First-principles data

At the r²SCAN level, PtGe2 (#58) shows a root-mean-square Fermi velocity of 6.06 10⁵ m/s, a plasma frequency along a of 5.00 eV, a plasma frequency along b of 3.91 eV and a plasma frequency along c of 3.90 eV.
At the r²SCAN level, K3BaNb4O12 (Im-3m) shows a root-mean-square Fermi velocity of 5.21 10⁵ m/s, a plasma frequency along a of 2.87 eV, a plasma frequency along b of 2.87 eV and a plasma frequency along c of 2.87 eV.
According to r²SCAN, ZrHf3N4 (#221) has a root-mean-square Fermi velocity of 10.76 10⁵ m/s, a plasma frequency along a of 8.91 eV, a plasma frequency along b of 8.91 eV and a plasma frequency along c of 8.91 eV.
At the r²SCAN level, PtMo (#123) shows a root-mean-square Fermi velocity of 4.59 10⁵ m/s, a plasma frequency along a of 3.69 eV, a plasma frequency along b of 3.69 eV and a plasma frequency along c of 5.47 eV.
According to r²SCAN, rock-salt HfC (Fm-3m) has a root-mean-square Fermi velocity of 7.65 10⁵ m/s, a plasma frequency along a of 3.74 eV, a plasma frequency along b of 3.74 eV and a plasma frequency along c of 3.74 eV.
According to r²SCAN, ScHf2Sn (Cmcm) has a root-mean-square Fermi velocity of 2.64 10⁵ m/s.
According to r²SCAN, α-Al3Y has a root-mean-square Fermi velocity of 6.74 10⁵ m/s.
At the r²SCAN level, Be5Si3 (Cmcm) shows a root-mean-square Fermi velocity of 5.21 10⁵ m/s, a plasma frequency along a of 3.69 eV, a plasma frequency along b of 2.50 eV and a plasma frequency along c of 3.11 eV.